DFT results

crystal	space group	theory	result
orthorhombic GeSiO₄	Fmmm	r2SCAN	unit cell volume 926.0 Å³; number of formula units Z 8
In2Ga3As5	C2	r2SCAN+SOC	unit cell volume 497.6 Å³; number of atoms in the cell 20